First-principles data

compound, symmetry, system, method, remark, intragrain lattice thermal conductivity along a for a grain size of 100 nm [W/mK], grain-interior phonon thermal conductivity parallel to b at 100 nm grain size [W/mK], grain-interior phonon thermal conductivity parallel to c at 100 nm grain size [W/mK]
Ca5Ga2N4, Cmce, at 300 K, r²SCAN, "metallic, and in good metals electrons carry most of the heat; the lattice part leaves out scattering by electrons, so may be too high", 3.3, 3.4, 2.7
ZnFeGaO4, Imma, at 300 K, r²SCAN+U, -, 8.8, 8.6, 8.5
inverse spinel Mg2SnO4, Imma, T = 600 K, r²SCAN, -, 5.7, 8.5, 5.8
tetragonal Ba2MnSi2O7, P-421m, T = 300 K, r²SCAN+U, -, 1.8, 1.8, 1.5
orthorhombic YNbRh2Bi2, Pmn21, T = 600 K, r²SCAN, -, 2.2, 1.7, 2.2
petedunnite (CaZnSi2O6), C2/c, at 600 K, r²SCAN, -, 2.1, 1.9, 4.2
Pt2SnSe6, C2/m, at 600 K, r²SCAN+rVV10, -, 0.71, 9.7, 5.2
paracostibite CoSbS, -, T = 300 K, r²SCAN, -, 7.8, 8.8, 5.7
WTe2, R3m, at 300 K, r²SCAN+rVV10, -, 12, 12, 0.65
orthorhombic Ba2GeS3F2, Pnma, T = 300 K, r²SCAN, -, 2.5, 1.4, 1.5
trigonal AgNiIrF6, P-31c, T = 300 K, r²SCAN+U, -, 2.2, 2.2, 0.78
hexagonal LaCl3, -, T = 600 K, r²SCAN+rVV10, -, 0.98, 0.98, 1.6
hexagonal BaO, P63/mmc, T = 300 K, r²SCAN+rVV10, -, 3.6, 3.6, 6.4
HfZrO4, P21/c, T = 300 K, r²SCAN, -, 8.8, 7.9, 9.7
hexagonal LiBC, P63/mmc, T = 600 K, r²SCAN, -, 56, 56, 8.8
trigonal YInTeO6, P-31c, T = 300 K, r²SCAN, -, 5.7, 5.7, 4.5
tetragonal Tl2CdGeTe4, I-42m, T = 300 K, r²SCAN+rVV10, -, 0.22, 0.22, 0.54
orthorhombic CdZnCo2F8, Cmmm, T = 300 K, r²SCAN+U, -, 2.9, 3.2, 4.3
tetragonal Sr3GeO5, P4/ncc, T = 300 K, r²SCAN, -, 2.1, 2.1, 1.8
orthorhombic YBiO3, Pnma, T = 300 K, r²SCAN, -, 3.2, 3.4, 3.2
orthorhombic SrNi2Fe(PO4)3, Imma, T = 600 K, r²SCAN+U, -, 2.0, 2.0, 2.5
monoclinic BiInO4, P2/c, T = 300 K, r²SCAN, -, 7.0, 5.4, 7.8
monoclinic SrYAgSe3, P21/m, T = 600 K, r²SCAN+rVV10, -, 0.61, 0.93, 0.52
rhombohedral Zn3InGaO6, R3m, T = 300 K, r²SCAN, -, 14, 14, 4.7